Calculated properties

r²SCAN gives NaHg3 (P63/mmc) a volume of 24.4 Å³/atom.

r²SCAN predicts that Al10Ge2O19 (Cmc21) has an electronic permittivity of 2.81, an ionic permittivity of 4.50, a refractive index of 1.68, a birefringence of 0.005, a reflectance below the gap of 0.064 and an electronic polarisability of 31.1 Å³ per formula unit.